Computed values

r²SCAN+rVV10 gives Ta2CTeSe in No. 156 a C11 of 246 GPa, a C12 of 47.9 GPa, a C13 of 18.3 GPa, a C33 of 73.1 GPa, a C44 of 23.0 GPa and a C14 of 0.6 GPa.
r²SCAN+rVV10 and r²SCAN predicts that In2TeSe4 in I4/m has a Fröhlich polaron constant α of conduction electrons of 0.643, a stabilisation energy of the electron polaron of 14 meV, an e⁻ polaron eff. mass of 0.25 m_0 and an average longitudinal optical (LO) phonon energy of 22 meV.
r²SCAN+U predicts that Ta2VO6 in No. 162 has an effective mass of conduction electrons within the a–b plane of 3.5 m_0 and an effective mass of electrons along the crystallographic c axis of 5.6 m_0.
r²SCAN+U+rVV10 gives MnSbO4 in Cmmm an energy above the hull (EAH) of 0.0 meV per atom, a calculated density of 5.91 g/cc and an E_form (SOC) of -1.826 eV/atom.
DFT (LDA) gives TlF in No. 129 (at 1 GPa) a min. optical phonon freq. at Γ (imag. as negative) of 42.60 cm⁻¹.
DFT (r2SCAN) predicts that amorphous Ta0.7Sc0.3O2.2 on 4H-SiC (remark: a learned potential made the glass) has a dielectric film density of 6.110 g/cc and an ion-clamped dielectric constant of the insulator of 3.789.
DFT (PBEsol) gives MgIr2Sn2 in No. 164 a volume of 18.6 A^3/atom.
r²SCAN+rVV10 predicts that C10H10Cu3N4O12 in No. 14 has an occupation n_2p per N atom of 3.4, a centre of gravity of the occupied N 2p states with respect to the top of the valence band of -4.82 eV, an occupation n_1s per H atom of 0.4 and a centre of gravity of the occupied H 1s states with respect to the top of the valence band of -7.16 eV.
optB88-vdW predicts that PtNi7Ge4 in No. 164 (remark: doubtful: it includes the strain energy of another functional's geometry) has a formation enthalpy of -0.23 eV/atom.
r²SCAN+rVV10 predicts that bismuth(0001) bonded to lithium metasilicate-type lithium metasilicate (100) (remark: this method failed a lab check: a work of adhesion's change between two substrates) has a work of separation of 0.220 J m⁻², a work of adhesion (limited to the metal's work of cohesion) of 0.224 J m⁻² and a Young–Dupré contact angle of 106 °.
r²SCAN+rVV10 predicts that hexagonal BaAg5(0001) on a hexagonal ThNi2(10-11) substrate has a work of separation of 2.13 J m⁻², a minimum interfacial distance of 2.55 Å and a V_CPD of 0.74 eV.
DFT (r2SCAN) predicts that rhombohedral Ba2BiSbO6 has a calculated density of 7.41 g/cc, an energy relative to the most stable decomposition products of -42 meV per atom and a cohesive energy of 4.83 eV/atom.
r²SCAN+U predicts that Cu3ZnCo4O12 in No. 204 has a lightness (L*) of 66, an a* value of -2, a b* value of 0.00 and a CIELAB chroma C* of 2.
DFT (r2SCAN) gives WMnIr6 in P-6m2 (remark: metallic, and in good metals electrons carry most of the heat) a Pugh's ratio B/G of 1.88, a longitudinal elastic wave velocity (v_l) of 5.30 km s⁻¹, a transverse speed of sound of 2.96 km s⁻¹, an average sound velocity of 3.29 km s⁻¹, a θ_D of 405 K and a minimum lattice thermal conductivity of 1.1 W m-1 K-1.
DFT (r2SCAN) predicts that Y3Mg3Zn8 in No. 71 has an Y 4d projected DOS at the Fermi level (states/eV per Y atom) of 1.28 and a Zn 3d projected DOS at the Fermi level (states/eV per Zn atom) of 0.009.
DFT (r2SCAN) predicts that BaMgF4 in Cmc21 (at 300 K) has a lattice thermal conductivity along the a axis within a single 100 nm grain of 1.6 W m-1 K-1, a phonon thermal conductivity in the b direction inside one 100 nm grain of 0.97 W m-1 K-1 and an intragranular κ_lat along the c axis (grain size 100 nm) of 1.4 W m-1 K-1.
DFT (r2SCAN) predicts that LiAlSeS in Cc has a first-neighbor distance r(Al–S) of 2.27 Å, a first-neighbor distance r(Al–Se) of 2.39 Å and a first-neighbor distance r(Li–S) of 2.45 Å.
DFT (r2SCAN) gives Ag3Ga in No. 44 an absorptive part of the interband relative permittivity at 3 eV of 4.7 and an absorptive part of the interband relative permittivity at 5 eV of 4.1.
DFT (r2SCAN) predicts that NaV5S8 in No. 8 has a magnetic moment per atom of 0.14 Bohr magnetons per atom.
r²SCAN + SOC gives Na2LiAlH6 in Fm-3m a spin-orbit-induced spin splitting in the valence band of 0.00 meV, a linear-in-k valence-band spin-splitting parameter of 0.00 eV Å, a SOC-induced conduction-band spin splitting of 0.00 meV and a coefficient α of the linear-in-k spin splitting in the conduction band of 0.00 eV Å.
r²SCAN shifted to the HSE06 gap predicts that RbBe2RhF8 in No. 166 has a direct absorption onset at α = 1 μm⁻¹ of 4.69 eV, a theoretical absorption onset energy minus bandgap of 0.13 eV, a direct absorption onset at α = 10 μm⁻¹ of 6.28 eV, an absorption coefficient at 589 nm from direct transitions of 0.00 per μm and an ideal solar cell efficiency for a 0.5 μm thick absorber with direct absorption only of 0.0 %.
r²SCAN+rVV10 gives NaBaInTe3 in No. 11 a volume of 36.6 A^3/atom.
DFT (r2SCAN) predicts that Li2SrGeO2S2 in No. 5 has an energy above the hull (EAH) of 56 meV per atom, a cohesive energy of 4.45 eV/atom and a calculated density of 3.21 g/cc.
HSE06 + SOC gives mobile electrons in corundum-type Mg4Nb2O9 a thermoelectric power at 300 K and a carrier density of 1e+18 cm⁻³ of -547 uV/K.